When Ni$_{6}$Mg$_{6}$Y (Immm) is calculated with r²SCAN, the ε$_{2}$^inter(0.5 eV) is 86, the ε$_{2}$^inter(0.75 eV) is 48, the ε$_{2}$^inter(1 eV) is 35, the ε$_{2}$^inter(1.25 eV) is 29, the ε$_{2}$^inter(1.5 eV) is 27 and the ε$_{2}$^inter(2 eV) is 14.

We ran r²SCAN+rVV10 on AlCsSi (P4/nmm) and found that its ε$_{2}$^inter(0.5 eV) is 0.45, its ε$_{2}$^inter(0.75 eV) is 2.3, its ε$_{2}$^inter(1 eV) is 6.8, its ε$_{2}$^inter(1.25 eV) is 4.9, its ε$_{2}$^inter(1.5 eV) is 3.2 and its ε$_{2}$^inter(2 eV) is 5.6.

We ran r²SCAN on Hf$_{4}$C$_{3}$S (R-3m) and found that its ε$_{2}$^inter(0.5 eV) is 60, its ε$_{2}$^inter(0.75 eV) is 32, its ε$_{2}$^inter(1 eV) is 23, its ε$_{2}$^inter(1.25 eV) is 21, its ε$_{2}$^inter(1.5 eV) is 17 and its ε$_{2}$^inter(2 eV) is 9.6.

When ordered Mg$_{0.4}$Zn$_{0.6}$ (Cmce) is calculated with r²SCAN, the ε$_{2}$^inter(3 eV) is 10 and the ε$_{2}$^inter(5 eV) is 2.1.

When Sn$_{13}$Ni$_{4}$Ca$_{7}$ (P4/m) is calculated with r²SCAN, the ε$_{2}$^inter(3 eV) is 14 and the ε$_{2}$^inter(5 eV) is 6.5.

When Sn$_{4}$Pd$_{2}$Ni (R-3m) is calculated with r²SCAN, the ε$_{2}$^inter(3 eV) is 13 and the ε$_{2}$^inter(5 eV) is 7.8.

We ran r²SCAN on Pt$_{3}$RhCa$_{2}$As$_{4}$ (P-4m2) and found that its ε$_{2}$^inter(3 eV) is 8.4 and its ε$_{2}$^inter(5 eV) is 6.8.

When Cs3Ag2BaBr9 (P-3m1) is calculated with r²SCAN+rVV10, the ε$_{2}$^inter(3 eV) is 0.05 and the ε$_{2}$^inter(5 eV) is 0.66.

We ran r²SCAN on Zn$_{2}$Pd$_{8}$As (Immm) and found that its ε$_{2}$^inter(0.5 eV) is 70, its ε$_{2}$^inter(0.75 eV) is 53, its ε$_{2}$^inter(1 eV) is 40, its ε$_{2}$^inter(1.25 eV) is 33, its ε$_{2}$^inter(1.5 eV) is 29 and its ε$_{2}$^inter(2 eV) is 19.

When Ga$_{4}$ZnNi$_{3}$Y$_{2}$ (P-4m2) is calculated with r²SCAN, the ε$_{2}$^inter(3 eV) is 9.9 and the ε$_{2}$^inter(5 eV) is 7.9.

When C11b PdTi$_{2}$ is calculated with r²SCAN, the ε$_{2}$^inter(3 eV) is 11 and the ε$_{2}$^inter(5 eV) is 9.9.

When ordered Y$_{3}$PTe$_{1.5}$Se$_{0.5}$ (C2/m) is calculated with r²SCAN+rVV10, the ε$_{2}$^inter(0.5 eV) is 61, the ε$_{2}$^inter(0.75 eV) is 21, the ε$_{2}$^inter(1 eV) is 7.5, the ε$_{2}$^inter(1.25 eV) is 4.5, the ε$_{2}$^inter(1.5 eV) is 7.9 and the ε$_{2}$^inter(2 eV) is 5.1.